| compound | space group | case | theory | remark | surface energy [J/m2] |
|---|---|---|---|---|---|
| Ti3WIr2 | Cmmm | (010) surface, ending in TiIr over TiW | DFT (r2SCAN) | - | 2.38 |
| (201̄) Dy₄B₄O₁₁F₂ surface | C2/c, No. 15 | outermost layer BOF, subsurface O | DFT (r2SCAN) | - | 1.18 |
| (001) BaAu₂Al surface | Pnma, No. 62 | outermost layer Au, subsurface Al | DFT (r2SCAN) | - | 0.67 |
| (001) NiFe₂O₄ surface | Pmma, No. 51 | - | r²SCAN+U | - | 1.35 |
| (101̄4) ZnScGaO₄ surface | R3m, No. 160 | - | r²SCAN+rVV10 | may be polar | 1.68 |
| (210) NbFeP surface | Pnma, No. 62 | spin-restricted | DFT (r2SCAN) | - | 2.38 |
| (111̄) Sn(PO₄)F surface | C2/c, No. 15 | - | DFT (r2SCAN) | - | 1.08 |
| (110) Na₂Zn₂O₃ surface | P4₃2₁2, No. 96 | - | DFT (r2SCAN) | - | 0.78 |
| suredaite (PbSnS₃) | - | (100) face, outermost layer Pb, subsurface S | r²SCAN+rVV10 | - | 0.58 |
| (110) Ba₄TeSe₂S surface | Imma, No. 74 | outermost layer Ba₄TeSe₂S, subsurface Ba₄TeSe₂S | r²SCAN+rVV10 | - | 0.40 |
| HfTiO4 | P2/c | (10-1) surface, ending in O over HfTiO2 | DFT (r2SCAN) | - | 1.61 |
| (011̄5) Y₂Th₂N₃ surface | R3̄m, No. 166 | - | DFT (r2SCAN) | - | 1.24 |
| (010) 2-MnP₄ surface | P1̄, No. 2 | outermost layer P, subsurface P and Mn | DFT (r2SCAN) | - | 1.02 |
| Rh3O4F | Cm | (201) surface | DFT (r2SCAN) | may be polar | 0.86 |
| (110) Ti₄PdS₈ surface | I4̄m2, No. 119 | slab thickness = 9.9 Å | vdW-DF | doubtful: it includes the strain energy of another functional's geometry | 0.35 |
| (211) sodalite-type Ca₄Al₆O₁₃ surface | - | - | r²SCAN+U | - | 1.45 |
| LiNbIrAl | F-43m | (110) surface, 10.8 Å film | vdW-DF-C09 | doubtful: it includes the strain energy of another functional's geometry | 2.63 |
| C6H5O4N3 | P21/c | (011) surface | r²SCAN+rVV10 | - | 0.17 |
| Sr2PdCuGa4 | Amm2 | (010) surface, ending in Sr2PdCuGa4 over Sr2PdCuGa4 | DFT (r2SCAN) | - | 1.10 |
| Y2AsSe | R-3m | (10-14) surface | DFT (r2SCAN) | - | 0.69 |
| (010) C₄H₁₄CdCl₄N₂ surface | P2₁/c, No. 14 | outermost layer Cl, subsurface H | r²SCAN+rVV10 | - | 0.23 |
| (101) NbV₃O surface | P4/mmm, No. 123 | - | DFT-PBEsol | perhaps lowered by a distortion | 2.98 |
| Sc3InS6 | R3 | (0001) surface | DFT (r2SCAN) | - | 0.32 |
| (111) ZnSnSb₂ surface | I4̄2d, No. 122 | - | r²SCAN+rVV10 | - | 0.70 |
| Hf6Zn6N | Fd-3m | (111) surface | DFT (r2SCAN) | - | 1.84 |
| Sr3Au4Sb2 | C2/m | (31-3) surface, ending in Sr3Au4Sb2 over Sr3Au4Sb2 | r²SCAN+rVV10 | - | 0.91 |
| (121) Ca₂FeSbO₆ surface | P2₁/m, No. 11 | - | DFT (r2SCAN) | - | 1.23 |
| (101̄2) Hg₂Sn surface | P3̄m1, No. 164 | - | r²SCAN+rVV10 | - | 0.41 |
| (010) NaYSiO₄ surface | Pnma, No. 62 | - | DFT (r2SCAN) | may be polar | 1.38 |
| (201) CuIn₃Sb₂Te₂ surface | Cm, No. 8 | - | r²SCAN+rVV10 | - | 0.51 |
| (201̄) Sr₂InGe surface | P2₁/m, No. 11 | - | DFT (r2SCAN) | - | 0.58 |
| (012) ZnInAsTe surface | I2₁2₁2₁, No. 24 | - | r²SCAN+rVV10 | - | 0.58 |